Calculated properties

Q: What does r²SCAN give for orthorhombic Au2PdGa (Fmmm)?
A: The σ_abs/V for a small spherical nanoparticle in water at λ = 400–700 nm is 19 μm²/μm³ and the σ_abs/V for a small spherical nanoparticle in water at λ = 700–1350 nm is 4.0 μm²/μm³.

Task: estimate the r²SCAN with HSE06 band edges result for S substituting for N (S_N) in orthorhombic Hf3O3N2 (Cmcm) (defect formation energy minimized over growth conditions).
Answer: energy of defect formation with the Fermi level at the gap centre 1.96 eV

Task: estimate the r²SCAN+SOC result for the (001) surface of Sr2IrN2 (I4/mmm) (12.4 Å film).
Answer: work function 1.49 eV

Task: estimate the r²SCAN+rVV10 result for FrNiPS4 (I4/mcm).
Answer: average atomic basin volume of francium from Bader analysis 42.7 Å³, average atomic basin volume of nickel from Bader analysis 16.6 Å³, average atomic basin volume of phosphorus from Bader analysis 10.8 Å³ and average atomic basin volume of sulfur from Bader analysis 32.5 Å³

Task: estimate the GGA-PBEsol result for trigonal Ga4In2PSb5 (P3m1) (biaxial ε∥ = +1.2%, (11-20) plane).
Answer: E(ε) − E(0) 2.671 meV atom⁻¹ and average in-plane stress (tensile positive) 1.214 GPa

Task: estimate the r²SCAN result for the (101) surface of Sc4Pt5In (P4/mmm) (ending in half a plane of ScPt over PtIn).
Answer: work function 3.88 eV

Q: What does HSE give for YGe3 (Cmcm) (at 6 GPa)?
A: The volume per atom is 19.2 Å3/atom.

Q: What does r²SCAN+rVV10 give for a Ta(110)/SrTiO3(100) stack?
A: The shortest interatomic distance across the interface is 2.11 Å and the interface dipole potential step ΔV is 0.912 eV.

Task: estimate the r²SCAN+rVV10 result for triclinic C34H26 (P-1).
Answer: average atomic basin volume of carbon from Bader analysis 11.1 Å³ and average atomic basin volume of hydrogen from Bader analysis 6.9 Å³

Task: estimate the r²SCAN result for FeCoB (Pnma).
Answer: mean net atomic charge of Fe from Bader analysis 0.65 e, mean net atomic charge of Co from Bader analysis -0.09 e and mean net atomic charge of B from Bader analysis -0.56 e

Task: estimate the r²SCAN result for YOsH5 (Cmcm).
Answer: E_hull 0.0 meV atom⁻¹, cohesive energy 3.91 eV/atom, ρ 7.75 g/cm^3 and formation energy with SOC -0.488 eV/atom

Task: estimate the r²SCAN result for monoclinic Cu3O2(BO3) (P2_1/c).
Answer: K0 84 GPa

Q: What does r²SCAN+rVV10 give for rhombohedral KPt2Se3 (R-3m) (600 K)?
A: The lattice thermal conductivity κL in the a direction is 2.3 W/m·K, the κph ∥ b is 2.3 W/m·K and the lattice thermal conductivity along the c axis is 0.49 W/m·K.

Q: What does r²SCAN+U give for cubic Rb4Cu3HgF12 (Im-3m)?
A: The magnetic moment is 0.05 μB/atom.

Task: estimate the PBEsol+DMFT at 600 K with a fixed double counting, paramagnetic result for rhombohedral Fe6RhGaN2 (R-3m) (double counting: fixed, bands: pbesol, kelvin: 600).
Answer: paramagnetic DMFT band gap 0.0 eV, DFT+DMFT mass enhancement factor 3.46, DMFT Sommerfeld coefficient Cel/T per formula unit 123.8 mJ/(mol K²), largest long-lived local moment of the paramagnet along a single axis from dynamical mean-field theory 1.59 μ_B and largest single-axis instantaneous local moment from dynamical mean-field theory 2.29 μ_B

In experiments on CoAs2 (P21/c), the density is 7.479 g/cm³ (monoclinic, 300 K).
Task: estimate the r²SCAN result for monoclinic CoAs2 (P2_1/c).
Answer: ρ 7.54 g/cm^3, decomposition energy ΔEd (compound minus competing phases) -24 meV atom⁻¹ and cohesive energy 3.77 eV/atom